Calculated properties

We ran DFT-PBEsol on trigonal AlGa3In2As6 (P3m1) and found that its volume of the conventional unit cell is 294.3 Å³, its number of formula units Z is 1 and its volume per atom is 24.52 Å³. We ran r²SCAN+rVV10 on tetragonal Cu2Bi2O5 (P42/m) and found that its volume of the conventional unit cell (18 atoms) is 239.4 Å³. When cubic MoNa2SiF6 (Fm-3m) is calculated with hybrid DFT (HSE06), the volume of the conventional unit cell (Z = 4) is 702.8 Å³. We ran MACE-MPA-0 (machine-learned potential) on tetragonal Zn4AgPd5 (P4/mmm) and found that its volume of the conventional unit cell is 148.9 Å³ and its number of atoms in the cell is 10. When orthorhombic Al2AuMg8 (Immm) is calculated with DFT (r2SCAN), the volume of the conventional unit cell is 451.9 Å³, the number of formula units Z is 2 and the volume per atom is 20.54 Å³. We ran LAK on tetragonal pentamolybdenum trisilicide and found that its volume of the conventional unit cell is 466.6 Å³ and its number of formula units Z is 4. We ran DFT (r2SCAN) on SrNiCu2 (R3m) and found that its volume of the conventional unit cell (hexagonal axes) is 228.6 Å³ and its number of atoms in the cell is 12. When ZnSb2O4 (P42/mbc) is calculated with r²SCAN+D4, the volume of the conventional unit cell is 428.1 Å³ and the number of atoms in the cell is 28. We ran DFT (r2SCAN) on orthorhombic Ru8Ni2La10NaSi8O (Amm2) and found that its volume of the conventional unit cell (60 atoms) is 1327 Å³ and its volume per atom is 22.11 Å³. When cubic PdScAs (F-43m) is calculated with WC, the volume of the conventional unit cell is 223.1 Å³, the number of formula units Z is 4 and the volume per atom is 18.59 Å³. When Rb2PbO3 (Cmc21) is calculated with DFT (r2SCAN), the volume of the conventional unit cell is 490.1 Å³, the number of atoms in the cell is 24 and the volume per atom is 20.42 Å³. We ran DFT (LDA) on antiperovskite ZnCNi3 and found that its volume of the conventional unit cell is 50.10 Å³ and its number of formula units Z is 1. When tetragonal Mg4Sr (I4/m) is calculated with DFT (r2SCAN), the volume of the conventional unit cell (10 atoms) is 280.8 Å³. We ran SevenNet-0 (machine-learned potential) on GaGeSbTe4 (I-4m2) and found that its volume of the conventional unit cell (Z = 2) is 428.6 Å³. We ran DFT-PBEsol on MgCd3 (Pmmn) and found that its volume of the conventional unit cell is 164.1 Å³ and its number of formula units Z is 2. When trigonal Mo4S3Se4Te (P3m1) is calculated with rev-vdW-DF2, the volume of the conventional unit cell is 240.1 Å³, the number of atoms in the cell is 12 and the volume per atom is 20.01 Å³.